[PBEsol, at the ground state's structure] AlLaSrGeN₄ (I4̄, no. 82), site: Sr: estimated depth of the Ce³⁺ 5d level below the conduction band edge = 0.88 eV
[r2SCAN+U+rVV10] TiGaNa₂Cl₆ (P1, no. 1): hull distance = 72 meV/atom, mass density = 2.51 g/cc
[GGA-PBEsol] PdAs₂ (Pnnm, no. 58) (remark: without LO-TO splitting): highest Γ-point phonon frequency = 255 cm⁻¹
[rVV10] C₁₈H₁₀Se₂ (P2₁/c, no. 14): bulk modulus K = 15 GPa
[r²SCAN] Na2CdSnS4 (Pmn21), (120) surface: surface energy per unit area = 0.25 J/m^2
[r2SCAN + SOC] Nb₃SeBr₄Cl₃ (P3m1, no. 156): VB spin splitting = 4 meV, spin-orbit-induced spin splitting in the conduction band = 0.00 meV
[vdW-DF-cx] Pt (Fm-3m): spin magnetic moment of Pt = 0.00 Bohr magnetons
[HSE06 + SOC] PdBaTe (I4₁md, no. 109): thermoelectric power of the undoped crystal at 600 K = 479 μV/K, thermoelectric power of the undoped crystal at 900 K = 291 μV/K
[HSE] CsSmC₂O₆ (C2/c, no. 15), interstitial H atom (Hᵢ) (remark: 4f levels left out): trap level Et − Ev (+/-) = 3.79 eV, trap depth Ec − Et (+/-) = 2.25 eV
[r²SCAN] PtRhMnTi (F4̄3m, no. 216): volume-specific absorption cross-section σ_abs/V of a small sphere in H₂O (400–700 nm) = 11 μm²/μm³, volume-specific absorption cross-section σ_abs/V of a small sphere in H₂O (700–1350 nm) = 6.0 μm²/μm³
[r2SCAN+rVV10 with HSE06 band edges] MoSSe/MoS₂ heterobilayer (remark: this method failed a lab check: barrier for holes): hole barrier from the bottom layer into the top layer = -0.617 eV
[r2SCAN+U] SnPuAgCl₆ (P3̄1c, no. 163): magnitude of the spin contribution to the plutonium magnetic moment in the presence of SOC = 4.56 Bohr magnetons, total spin magnetic moment with spin-orbit coupling = 4.85 μB per formula unit
[HSE] CdZn4Se4S (Imm2), F on Se's site, site 4d at 0 0.3 0.27: trap level Et − Ev (+/-) = 2.17 eV, trap depth Ec − Et (+/-) = 0.13 eV
[HSE] SnWMoTe6 (Cm): theoretical energy gap = 0.00 eV
[DFT-LDA] Al₃NiTi₂ (R3̄m, no. 166): E_f = -0.49 eV/atom
[GGA-PBEsol] Ni₉Co₂Cr (P4/mmm, no. 123): DOS near EF (about ±0.4 eV) = 1.435 states/eV per atom, spin polarization near the Fermi level = -35.32 %, maximum site-projected spin moment = 1.745 Bohr magnetons, magnetocrystalline anisotropy per atom (positive favours an easy axis over an easy plane) = -0.002 meV/atom, uniaxial magnetocrystalline anisotropy constant Ku (positive for easy axis) = -0.028 MJ/m³, orbital moment of the most magnetic element = 0.110 Bohr magnetons